Calculated properties

Compound	Symmetry	Method	Result
Ti$_2$ScB$_4$C	R$\bar{3}$m, No. 166	GGA-PBEsol	total spin moment per formula unit 0.00 μB
Ge2Te3	R-3m	r2SCAN meta-GGA	magnetic moment 0.00 μB per formula unit
LaEuZr2N4	R-3m	r2SCAN meta-GGA	net moment 0.00 μB/formula unit
AgSnSbSe3	P3m1	r²SCAN+rVV10	total magnetic moment per formula unit 0.00 μB
ScCl3	P63/mcm	r2SCAN meta-GGA	magnetic moment per formula unit 0.00 μB
Ni$_5$SrGe$_2$P	Cmcm, No. 63	r2SCAN meta-GGA	magnetic moment per formula unit 0.00 μB
Rb$_2$AsF$_8$	C2/m, No. 12	r2SCAN meta-GGA	net magnetic moment 1.00 μB per formula unit
PbSb$_2$Te$_4$	R$\bar{3}$m, No. 166	HSE06+D3	magnetic moment 0.00 μB per formula unit